First-principles data

rocksalt SnS by AM05 -> unit cell volume 189.7 Å³, number of formula units Z 4
YRuIrGa2 (space group I-4m2) by GGA-PBEsol -> unit cell volume (Z = 2) 174.8 Å³
Fe2O2(OH)Cl·H2O (space group P2_1) by GGA-PBE -> unit cell volume 286.8 Å³, number of formula units Z 2
Ca2Ni3O8 (space group C2/m) by HSE -> unit cell volume 284.8 Å³, number of atoms in the cell 26
AlGeTaO6 (space group P-31c) by r²SCAN+U -> unit cell volume (Z = 2) 174.8 Å³
MnGe (space group Pnma) by r²SCAN -> unit cell volume 114.6 Å³, number of formula units Z 4
ordered OsGa2.5Al0.5 (space group Cmm2) by r²SCAN -> unit cell volume (32 atoms) 569.6 Å³, volume per atom 17.80 Å³
LuGa3Al2P6 (space group P3m1) by LDA -> unit cell volume 252.3 Å³, number of atoms in the cell 12
LaLuO3 (space group R-3c) by r²SCAN -> unit cell volume (hexagonal axes, Z = 6) 444.4 Å³
chalcopyrite AuInTe2 by r²SCAN+rVV10 -> unit cell volume 525.8 Å³, number of formula units Z 4
MoRuB8 (space group Pmma) by r²SCAN -> unit cell volume (20 atoms) 160.6 Å³
Mn2O3 (space group Ia-3) by OFR2 -> unit cell volume 827.6 Å³, number of formula units Z 16, volume per atom 10.35 Å³